{"formula": "TiPd3Be2", "sg": "P4/mmm", "xc": "r²SCAN", "field gradient Vzz (Ti) [×10²¹ V/m²]": -0.57, "field gradient's asymmetry (Ti)": 0.00, "quadrupole coupling size (Ti) [MHz]": 3.42, "highest NQR line (Ti) [MHz]": 0.734, "field gradient Vzz (Be) [×10²¹ V/m²]": -0.01}
{"formula": "rhombohedral B4C", "sg": "R-3m", "case": "on the r2SCAN structure", "measured": "band gap = 2.0 eV (icosahedral)", "xc": "G0W0 from r2SCAN", "theoretical least direct gap [eV]": 2.70}
{"formula": "Ca3AuGe3", "sg": "C2/m", "xc": "r²SCAN", "bulk modulus [GPa]": 56}
{"formula": "KTl2TiBr6", "sg": "P-1", "xc": "r2SCAN+U+rVV10", "effective density of valence states at 300 K [per cm³]": 8.2e+19, "distance to the next valence band of its spin [eV]": 0.94, "distance to the valence top of the other spin [eV]": 0.95}